{"formula": "thallium praseodymium yttrium selenide Tl₂PrYSe₄", "sg": "P2/m", "xc": "HSE06", "remark": "4f levels left out", "calculated band gap Eg [eV]": 1.6}
{"formula": "hafnium arsenide HfAs", "sg": "Cmcm", "xc": "optB86b-vdW", "calculated band gap Eg [eV]": 0.0}
{"formula": "FeMn₇O₁₀Cl₃", "sg": "Fm3̄m", "xc": "r²SCAN+U", "calculated band gap Eg [eV]": 1.6}
{"formula": "K2MnSi3O8", "sg": "P1", "xc": "HSE06", "calculated band gap Eg [eV]": 4.0}
{"formula": "intermetallic Zr₇Cr", "sg": "Cmmm", "case": "on the lattice of Ta7Cr", "xc": "HSE06", "calculated band gap Eg [eV]": 0.0}
{"formula": "YLaGeN₂O₂", "sg": "P3m1", "xc": "PBEsol", "calculated band gap Eg [eV]": 1.4}
{"formula": "Mo₂NbS₃Se₃", "sg": "P3m1", "case": "+1% uniaxial strain along [1-100]", "xc": "HSE06+D3(BJ)", "calculated band gap Eg [eV]": 0.0}
{"formula": "silver rhodium sulfide AgRhS₂", "sg": "R3m", "xc": "HSE06", "calculated band gap Eg [eV]": 1.6}